| compound | symmetry | case | functional | remark | result |
|---|---|---|---|---|---|
| CuCo2Fe3(PO4)6 | P1 | - | r²SCAN+U | - | volume per atom 12 Å³/atom |
| hexagonal HoY3Cu4Ge4 | P6_3mc | - | r²SCAN+rVV10 | - | volume per atom 19 Å³/atom |
| YPdGa | P-6m2 | - | DFT-r2SCAN | - | formation enthalpy -0.9 eV atom⁻¹ |
| Ni3RhGe2 | Pmc21 | - | DFT-r2SCAN | - | N_3d(EF) of Ni in states/(eV·Ni atom) 0.33; N_4d(EF) of Rh in states/(eV·Rh atom) 0.43; N_4s(EF) of Ge in states/(eV·Ge atom) 0.027; N_4p(EF) of Ge in states/(eV·Ge atom) 0.15 |
| tetragonal ordered Mg0.2Zn0.8Pt | P4/mmm | - | DFT-r2SCAN | - | B0 184 GPa |
| monoclinic AgB4O6F | C2 | - | DFT-r2SCAN | signs depend on the cell's orientation | electro-optic tensor element r41 0.15 pm/V; electro-optic tensor element r32 -0.08 pm/V |
| (100)-oriented tetragonal SrCuZnGe2 surface | P4/nmm | 8.6-Å-thick slab | DFT-HSE06 | doubtful | average DOS within approximately ±0.2 eV of the Fermi level 0.359 states/eV per atom |
| tetragonal ordered Zr0.75Ti0.25O2 | I-42m | point defect Mg_Zr | the study of a defect (r²SCAN, along one configuration coordinate) | - | full width at half maximum of the defect emission at 300 K 0.68 eV; HR factor of the defect 24.7 |
| Co3Rh2Pt2 | C2/m | - | DFT-r2SCAN | - | resistivity–mean free path product along the worst axis 9.95 ×10⁻¹⁶ Ω m²; current spin polarization 17 % |
| orthorhombic Gd3TaO7 | Cmcm | - | DFT-r2SCAN | - | saturation magnetization 0.55 T |
| (010)-oriented orthorhombic ScTaO4 surface | Pnc2 | top layer O, then O and ScTa, from the bulk band edges | DFT-HSE06 | - | VBM depth below vacuum 8.9 eV |
| tetragonal NaSe2 | I-42d | - | r²SCAN+rVV10 shifted to the HSE06 gap | - | refractive index in the long-wavelength limit 2.52; electronic dielectric constant 6.35; refractive index n (λ = 589 nm) 3.12; Δn(λ → ∞) 0.338; birefringence (λ = 589 nm) 0.687; absorption threshold for vertical transitions at α = 1 μm⁻¹ 2.14 eV |
| monoclinic BaPt2BiSb | P2_1/m | - | r²SCAN+rVV10 | - | unscreened intraband plasma energy 3.94 eV; lowest principal unscreened plasma frequency 2.66 eV; lowest plasmon energy ħω_pl 11.94 eV; −ε′/ε″ (633 nm) 0.28; solar absorptivity of the opaque material 44 %; visible light transmittance of a 10 nm film 42 % |
| monoclinic BaPt2InSn | P2_1/m | - | DFT-r2SCAN | - | number of electrons in occupied 5p states per Ba atom 6.0; occupied Ba 5p band centre relative to EF -13.53 eV; number of electrons in occupied 5d states per Pt atom 9.2; occupied Pt 5d band centre relative to EF -3.14 eV; number of electrons in occupied 5s states per In atom 1.3; occupied In 5s band centre relative to EF -5.48 eV |
| monoclinic ZnWS4 | C2/c | - | r²SCAN+rVV10 | - | wavenumber of the lowest-lying optical phonon at the Brillouin zone centre (negative if imaginary) 13.94 cm-1 |
| hexagonal VMo3Se8 | P-6m2 | - | r²SCAN+SOC | - | magnetocrystalline anisotropy coefficient -0.25 MJ/m³; magnetocrystalline anisotropy energy -0.39 meV per magnetic atom |